First-principles data

At the r2SCAN level, LaInTeO$_{6}$ (space group No. 163) shows a formation energy from the elements of -2.15 eV per atom. According to r2SCAN shifted to the HSE06 gap, Na$_{3}$Ce$_{2}$PuS$_{6}$ (space group No. 12) has a threshold energy for direct absorption of 1 per micrometer of 2.82 eV, a calculated E$_{onset}$ − E$_{g}$ of 0.00 eV, a threshold energy for direct absorption of 10 per micrometer of 4.60 eV, a direct optical absorption coefficient α at λ = 589 nm of 0.00 per μm and a theoretical maximum power conversion efficiency of a 0.5 μm thick solar cell from direct absorption of 4.0 %. At the r2SCAN+rVV10 level, RbYPuCl$_{6}$ (space group No. 163) shows an effective mass of holes in the a–b plane of 44 mₑ. At the BLYP level, Ti$_{3}$Pt (space group No. 223) (sheared by +3% between the [001] and [110] axes) shows a N(E) within ~0.2 eV of E$_{F}$ of 1.375 states/eV per atom, a strain energy of 1.712 meV/atom and a shear stress of 1.227 GPa. According to r2SCAN+rVV10, glassy Ge–As–Te–Se (6 at.% Ge, 10 at.% As, 76 at.% Te and 8 at.% Se) (remark: a learned potential made the glass) has a harmonic c$_{V}$ at 100 K of 0.177 kJ/(kg K), a harmonic c$_{V}$ at 150 K of 0.196 kJ/(kg K), a harmonic c$_{V}$ at 200 K of 0.204 kJ/(kg K), a harmonic c$_{V}$ at 250 K of 0.208 kJ/(kg K), a harmonic c$_{V}$ at room temperature of 0.211 kJ/(kg K) and a harmonic c$_{V}$ at 400 K of 0.213 kJ/(kg K). At the HSE06+D3(BJ) level, ordered Hf$_{0.5}$Zr$_{0.5}$S$_{1.5}$Te$_{0.5}$ (space group No. 156) shows a bulk modulus B$_{0}$ of 41 GPa. At the r2SCAN with spin–orbit coupling level, Ag$_{2}$Zn$_{2}$TeO$_{6}$ (space group No. 12) (remark: The undoped crystal's own electrons and holes change the coefficient by 10 μV/K or more up to 10¹⁸ per cm³ at 900 K, and the second set's often at heavier doping and lower temperature too. Those values hang on the gap, and on giving electrons and holes the same relaxation time. r2SCAN usually makes a gap too narrow. HSE06 gives these bands a gap of 2.12 eV) shows a number density of carriers of each sign without doping at 600 K of 2.1e+15 per cm³ and a number density of carriers of each sign without doping at 900 K of 1.4e+17 per cm³. At the DD-RSH-CAM level, the point defect Ti$_{Zr}$ in ordered Hf$_{0.5}$Zr$_{0.5}$O$_{2}$ (space group No. 65) shows a (−1/−2) double acceptor level above the valence band of 5.54 eV. According to r2SCAN, the (100) surface of Co2MnSn (space group Fm-3m) (ending in half a plane of Co over MnSn) has a work function of 4.00 eV. According to r2SCAN+rVV10, GaSb(110) covered by Ti$_{3}$InN(100) has a shortest interatomic distance across the interface of 2.58 Å and an interface dipole potential step ΔV of -0.789 eV. At the r2SCAN+U level, CuMg(SO$_{4}$)$_{2}$ (space group No. 14) shows a max. atomic-sphere spin moment m$_{s}$ of 0.75 μB, a mean spin splitting ⟨ΔE$_{s}$⟩ of the filled bands (topmost 1 eV) of 0.017 eV, an average spin splitting in the lowest 1 eV of unoccupied states of 0.001 eV and an energy of the lowest competing magnetic order relative to the lowest altermagnetic order of 0.0 meV per magnetic atom. At the r2SCAN level, Cu2Au4Ga (space group I4/mmm) shows a Ga NQCC (absolute value) of 5.70 MHz and a highest ν$_{NQR}$(Ga) of 2.85 MHz. At the HSE06 level, the point defect V$_{O}$ in calcium ferrite-type SrIn$_{2}$O$_{4}$ (Wyckoff 4c, x = 0.48, y = 0.25, z = 0.28) (remark: further charges may be stable) shows a zero-phonon transition energy for hole capture by the q = +1 defect of 2.62 eV, a lattice reorganization energy λ (h⁺ capture, initial q = +1) of 0.91 eV, a mean energy of the phonons coupled to hole capture by a centre of charge +1 of 45 meV, a lower bound on the Huang–Rhys factor S for hole capture in charge state +1 of 20.3, a classical barrier for nonradiative hole capture in charge state +1 of 0.80 eV and a photoluminescence peak energy for radiative recombination of a valence-band hole with the defect in charge state +1 of 1.71 eV. At the the learned potential PET-MAD, at its own relaxed structure and not DFT's level, BaZn5 (space group Cmcm) shows a MLIP-relaxed volume of 19.51 Å³/atom, a formation energy from a machine learning potential at its own optimized geometries of -0.274 eV per atom and an energy relative to competing phases from a machine-learning potential at its own optimized geometries of -38 meV/atom. At the r2SCAN level, CuV$_{2}$S$_{4}$ (space group No. 216) shows a convex hull distance ΔE$_{hull}$ of 13 meV/atom, an atomization energy per atom of 4.58 eV per atom and a mass density of 4.09 g cm⁻³. Measurements on CuV2S4 (spinel, Fd-3m) find a density of 4.12 g/cm³ (X-ray density). At the PBEsol level, PtCu$_{6}$ (space group No. 148) shows a N(E) within ~0.2 eV of E$_{F}$ of 0.314 states/eV per atom, a Hill shear modulus of 57.25 GPa, a Young's modulus (Voigt–Reuss–Hill average) of 155.6 GPa, an elastic stiffness c11 of 284.6 GPa, an elastic stiffness c12 of 144.3 GPa and an elastic stiffness c13 of 122.8 GPa.